First-principles data

Q: What does r2SCAN+rVV10 give for caesium tribromide (CsBr3) (Pnma)?
A: The molar heat capacity at constant volume at 50 K is 64.8 J/(mol K), the molar heat capacity at constant volume at 100 K is 86.4 J/(mol K), the molar heat capacity at constant volume at 200 K is 96.0 J/(mol K), the molar heat capacity at constant volume at 298 K is 98.0 J/(mol K), the molar heat capacity at constant volume at 600 K is 99.2 J/(mol K) and the molar heat capacity at constant volume at 1000 K is 99.6 J/(mol K).

Task: estimate the DFT-r2SCAN result for Ti5NbC6 (C2/m).
Answer: E above hull 0.0 meV per atom, cohesive energy Ec 7.24 eV atom⁻¹, electronic density of states at the Fermi level N(EF) 0.19 per eV per atom, bare Sommerfeld coefficient 5.4 mJ/(mol K²) and ρ 5.42 g/cm3

Q: What does r2SCAN+rVV10 give for melt-quenched amorphous Si0.79B0.21O1.29N0.41 (remark: a learned potential made the glass; the cells have voids)?
A: The S_vib(300 K) is 1.53 k_B per atom and the zero-point energy is 111 meV per atom.

Task: estimate the r2SCAN+U result for NiCoGaO4 (P4_122).
Answer: phonon contribution to the entropy (T = 50 K) 2.8 J/(mol K), phonon contribution to the entropy (T = 100 K) 17.5 J/(mol K), phonon contribution to the entropy (T = 200 K) 61.6 J/(mol K), phonon contribution to the entropy (T = 298 K) 105.7 J/(mol K), phonon contribution to the entropy (T = 600 K) 207.2 J/(mol K) and phonon contribution to the entropy (T = 1000 K) 291.2 J/(mol K)

Q: What does DFT-r2SCAN give for Ir4Cu2B3 (Amm2)?
A: The E above hull is 1 meV per atom, the cohesive energy Ec is 6.30 eV atom⁻¹, the electronic density of states at the Fermi level N(EF) is 0.28 per eV per atom, the bare Sommerfeld coefficient is 5.85 mJ/(mol K²), the ρ is 15.23 g/cm3 and the energy of formation including the spin-orbit interaction is -0.191 eV atom⁻¹.

Q: What does DFT-r2SCAN give for Ba2BiGaO6 (Fm-3m)?
A: The E above hull is 5 meV per atom, the cohesive energy Ec is 4.79 eV atom⁻¹, the electronic density of states at the Fermi level N(EF) is 0.04 per eV per atom, the bare Sommerfeld coefficient is 1.0 mJ/(mol K²), the ρ is 7.75 g/cm3 and the energy of formation including the spin-orbit interaction is -2.117 eV atom⁻¹.

Task: estimate the r2SCAN+U result for YBiNi2O6 (R3).
Answer: phonon contribution to the entropy (T = 50 K) 11 J/(mol K), phonon contribution to the entropy (T = 100 K) 46 J/(mol K), phonon contribution to the entropy (T = 200 K) 128 J/(mol K), phonon contribution to the entropy (T = 298 K) 200 J/(mol K), phonon contribution to the entropy (T = 600 K) 354 J/(mol K) and phonon contribution to the entropy (T = 1000 K) 476 J/(mol K)

Q: What does DFT-r2SCAN give for Ba2NiIrIn4 (Amm2)?
A: The E above hull is 52 meV per atom, the cohesive energy Ec is 3.63 eV atom⁻¹, the electronic density of states at the Fermi level N(EF) is 0.51 per eV per atom, the bare Sommerfeld coefficient is 9.68 mJ/(mol K²), the ρ is 7.84 g/cm3 and the energy of formation including the spin-orbit interaction is -0.443 eV atom⁻¹.

Task: estimate the PBEsol+DMFT result for TiMo2Ir (F-43m).
Answer: electronic specific heat coefficient Cel/T 7.532 mJ/(mol K²)

Task: estimate the PBEsol+DMFT result for RuCo5 (P-62m).
Answer: electronic specific heat coefficient Cel/T 36.198 mJ/(mol K²)

Task: estimate the DFT-r2SCAN result for Ba2PdPt3As4 (P-4m2).
Answer: E above hull 49 meV per atom, cohesive energy Ec 4.53 eV atom⁻¹, electronic density of states at the Fermi level N(EF) 0.57 per eV per atom, bare Sommerfeld coefficient 13.5 mJ/(mol K²), ρ 9.99 g/cm3 and energy of formation including the spin-orbit interaction -0.851 eV atom⁻¹

Q: What does DFT-r2SCAN give for Y3Cu2Zn (P4/mmm)?
A: The E above hull is 13 meV per atom, the cohesive energy Ec is 3.88 eV atom⁻¹, the electronic density of states at the Fermi level N(EF) is 0.60 per eV per atom, the bare Sommerfeld coefficient is 8.40 mJ/(mol K²) and the ρ is 5.95 g/cm3.